{"compound": "BaSr₂Pd₂", "space_group": "P4/mbm, No. 127", "method": "r²SCAN", "resistivity × MFP, worst axis [×10⁻¹⁶ Ω m²]": 73.7}
{"compound": "Mg₃Pd₇As₄", "space_group": "C2/m, No. 12", "method": "r²SCAN", "resistivity × MFP, worst axis [×10⁻¹⁶ Ω m²]": 42.8}
{"compound": "Sr₂Au₃GaAl₄", "space_group": "P4̄m2, No. 115", "method": "r²SCAN", "resistivity × MFP, worst axis [×10⁻¹⁶ Ω m²]": 34.3}
{"compound": "MgRhAu", "space_group": "Cm", "method": "r²SCAN", "resistivity × MFP, worst axis [×10⁻¹⁶ Ω m²]": 14.3}
{"compound": "Pt2AlSn4", "space_group": "R-3m", "method": "r²SCAN", "resistivity × MFP, worst axis [×10⁻¹⁶ Ω m²]": 31.2}
{"compound": "YNiIr₂Al₄", "space_group": "R3̄m, No. 166", "method": "r²SCAN", "resistivity × MFP, worst axis [×10⁻¹⁶ Ω m²]": 22.6}
{"compound": "Y3PdPt2Sn3", "space_group": "P-62m", "method": "r²SCAN", "resistivity × MFP, worst axis [×10⁻¹⁶ Ω m²]": 39.0}
{"compound": "Hf₄AuZn", "space_group": "P4/mmm, No. 123", "method": "r²SCAN", "resistivity × MFP, worst axis [×10⁻¹⁶ Ω m²]": 26.9}
{"compound": "LaSc₅In₄", "space_group": "P4/mmm, No. 123", "method": "r²SCAN", "resistivity × MFP, worst axis [×10⁻¹⁶ Ω m²]": 59.3, "transport spin polarization [%]": -5}
{"compound": "TaNiB", "space_group": "Cmcm, No. 63", "method": "r²SCAN", "resistivity × MFP, worst axis [×10⁻¹⁶ Ω m²]": 43.1}
{"compound": "Zr₆PtSi₂", "space_group": "P6̄2m, No. 189", "method": "r²SCAN", "resistivity × MFP, worst axis [×10⁻¹⁶ Ω m²]": 35.5}
{"compound": "CoNiPd4", "space_group": "Cmmm", "method": "r²SCAN", "resistivity × MFP, worst axis [×10⁻¹⁶ Ω m²]": 12.9, "transport spin polarization [%]": 43}
{"compound": "Co₂RhPt₃", "space_group": "Cmmm, No. 65", "method": "r²SCAN", "resistivity × MFP, worst axis [×10⁻¹⁶ Ω m²]": 11.2, "transport spin polarization [%]": 37}
{"compound": "Ca₂NiGa₇", "space_group": "P4̄m2, No. 115", "method": "r²SCAN", "resistivity × MFP, worst axis [×10⁻¹⁶ Ω m²]": 30.2}
{"compound": "La₂FeNiGe₄", "space_group": "Amm2, No. 38", "method": "r²SCAN", "resistivity × MFP, worst axis [×10⁻¹⁶ Ω m²]": 40.5}
{"compound": "Ag₅GaSn", "space_group": "C2/c, No. 15", "method": "r²SCAN", "resistivity × MFP, worst axis [×10⁻¹⁶ Ω m²]": 18.5}